When AuBrClINa$_4$ [P2/m] is calculated with rMS-RPBEl, the volume of the conventional unit cell is 235.8 Å³ and the number of formula units Z is 1.

When MgNiPdZn [I-4m2] is calculated with r2SCAN, the volume of the conventional unit cell is 109.0 Å³, the number of formula units Z is 2 and the volume per atom is 13.62 Å³.